DFT (r2SCAN) predicts that cubic HfZrW$_4$ in F$\bar{4}$3m has a mean Bader charge (Hf) of 1.53 e, a mean Bader charge (Zr) of 1.55 e and a mean Bader charge (W) of -0.77 e.
DFT (r2SCAN) predicts that monoclinic BaSr$_2$(BO$_3$)$_2$ in C2/m has a mean Bader charge (Ba) of 1.61 e, a mean Bader charge (Sr) of 1.64 e, a mean Bader charge (B) of 2.39 e and a mean Bader charge (O) of -1.61 e.
DFT (r2SCAN) predicts that rhombohedral Rb$_4$KF$_6$ in R$\bar{3}$c has a mean Bader charge (Rb) of 0.90 e, a mean Bader charge (K) of 0.86 e and a mean Bader charge (F) of -0.74 e.
DFT (r2SCAN) gives Ti2RuRh in Fm-3m a mean Bader charge (Ti) of 1.44 e, a mean Bader charge (Ru) of -1.41 e and a mean Bader charge (Rh) of -1.47 e.